LiBaSb in P6$_3$/mmc | r2SCAN+SOC (remark: The undoped crystal's own electrons and holes change the coefficient by 10 μV/K or more up to 10¹⁸ per cm³ at 900 K, and the second set's often at heavier doping and lower temperature too. Those values hang on the gap, and on giving electrons and holes the same relaxation time. r2SCAN usually makes a gap too narrow. HSE06 gives these bands a gap of 1.04 eV) | Seebeck coefficient S of the undoped material at 600 K -16 uV/K | Seebeck coefficient S of the undoped material at 900 K -30 uV/K
Sr$_4$SbAsO in I4mm | HSE06+SOC | Seebeck coefficient S of the undoped material at 900 K -304 uV/K